Computed values

We ran DFT-LDA on La₃Rh₂NiSn₃ in #189 and found that its V/N is 21.4 Å3/atom. We ran DD-RSH-CAM with spin-orbit coupling on Sb₂Se₂S in #62 and found that its calculated minimum direct energy gap less the fundamental gap with the dielectric-dependent range-separated hybrid DD-RSH-CAM is 0.11 eV. When glassy Y₀.₆₃Sc₀.₂₁Zr₀.₀₉Hf₀.₀₇O₁.₅₈ is calculated with r²SCAN+rVV10 (remark: a learned potential made the glass), the mass density ρm is 5.25 g/cc. We ran r²SCAN + SOC on p-type carriers in RbCuPdSe₅ in #11 (remark: The undoped crystal's own electrons and holes change the coefficient by 10 μV/K or more up to 10¹⁸ per cm³ at 900 K, and the second set's often at heavier doping and lower temperature too. Those values hang on the gap, and on giving electrons and holes the same relaxation time. r2SCAN usually makes a gap too narrow. HSE06 gives these bands a gap of 1.75 eV) and found that its (S²σ/τ)_max at T = 300 K is 15 ×10¹⁰ W/(m K² s), its (S²σ/τ)_max at T = 600 K is 21 ×10¹⁰ W/(m K² s) and its (S²σ/τ)_max at T = 900 K is 23 ×10¹⁰ W/(m K² s). We ran rev-vdW-DF2 on MgBi₂Te₄ in #166 and found that its Hill-averaged shear modulus GH is 20.23 GPa, its polycrystalline Young's modulus (Hill) is 50.88 GPa, its elastic modulus C11 is 69.02 GPa, its elastic modulus C12 is 22.25 GPa and its elastic modulus C13 is 23.67 GPa. We ran PET-MAD-S 1.6 (machine-learned potential) on Li₂Ga in #63 and found that its frequency of the lowest Γ-point optical mode (negative values denote imaginary frequencies) is 75.73 cm-1. When Mg₂HgCdS₄ in #121 (at T = 300 K) is calculated with r2SCAN meta-GGA, the 50% thermal conductivity accumulation frequency at 100 nm grain size is 105 cm-1 and the 90% thermal conductivity accumulation frequency at 100 nm grain size is 170 cm-1. When a FeHf/SiO₂ gate stack is calculated with r²SCAN with HSE06 band edges (remark: a learned potential made the glass; doubtful), the Schottky barrier Φp is 5.63 eV.